First-principles data

orthorhombic Ir2Ti2Lu (Fmmm) / PBEsol+DMFT / Sommerfeld coefficient γ: 12.770 mJ/(mol K²)
rhombohedral Mo6Ta (R-3) / PBEsol+DMFT / Sommerfeld coefficient γ: 9.275 mJ/(mol K²)
tetragonal Cu3AgRh2 (P4/mmm) / PBEsol+DMFT / Sommerfeld coefficient γ: 29.868 mJ/(mol K²)
trigonal CuNiRu (P3m1) / PBEsol+DMFT / Sommerfeld coefficient γ: 11.685 mJ/(mol K²)
tetragonal Sn4Fe(1 0 1) slab (P4/mcc), 4.2 Å thick film / PBEsol+DMFT / Sommerfeld coefficient γ: 42.955 mJ/(mol K²)
tetragonal AlCoGe(1 0 0) slab (P4/nmm), 11.7 Å thick film / PBEsol+DMFT / Sommerfeld coefficient γ: 6.216 mJ/(mol K²)
monoclinic Al2PdCuTa2 (C2/m) / PBEsol+DMFT / Sommerfeld coefficient γ: 8.976 mJ/(mol K²)
tetragonal Ni2RhIr(1 0 0) slab (I-4m2), 5.4 Å thick film / PBEsol+DMFT / Sommerfeld coefficient γ: 24.464 mJ/(mol K²)
LaLuCu2O5 (Cm), +3.6% uniaxial strain along [010], other dimensions held / PBEsol+DMFT / Sommerfeld coefficient γ: 12.753 mJ/(mol K²)
TiRhZn (P4mm) / PBEsol+DMFT / Sommerfeld coefficient γ: 4.473 mJ/(mol K²)
V8Pd (I4/mmm), at 4.5 GPa / PBEsol+DMFT / Sommerfeld coefficient γ: 26.856 mJ/(mol K²)
tetragonal SnPd2Ag2Sb (P4mm) / PBEsol+DMFT / Sommerfeld coefficient γ: 5.382 mJ/(mol K²)
rhombohedral VZr4B3N2 (R-3m), at the lattice parameters of Zr4VC3N2 / PBEsol+DMFT / Sommerfeld coefficient γ: 5.91 mJ/(mol K²)
orthorhombic Ag2Ni3Rh (Amm2) / PBEsol+DMFT / Sommerfeld coefficient γ: 92.10 mJ/(mol K²)
corundum-type vanadium trioxide (V2O3) (R-3c), +0.5% (11-20) biaxial strain / PBEsol+DMFT / Sommerfeld coefficient γ: 77.10 mJ/(mol K²)
Fe4CoIr7 (Cmmm) / PBEsol+DMFT (remark: not the ground state) / Sommerfeld coefficient γ: 101.57 mJ/(mol K²)